First-principles data

Ti₃PtC₂ [P6₃/mmc, no. 194], element: Pt, at: M by r²SCAN, harmonic, at constant volume → C_V(298 K) from r2SCAN harmonic phonons 114.0 J/(mol K)
Mg₂InPN₄ [Pmn2₁, no. 31] by r²SCAN, harmonic, at constant volume → C_V(298 K) from r2SCAN harmonic phonons 132.0 J/(mol K)
CuAu₂SbTe₄ [I4̄2m, no. 121], element: Te by r²SCAN+rVV10, harmonic, at constant volume → C_V(298 K) from r2SCAN harmonic phonons 194.4 J/(mol K)
Co7PdSi16 [Fm-3m] by r²SCAN, harmonic, at constant volume → C_V(298 K) from r2SCAN harmonic phonons 504 J/(mol K)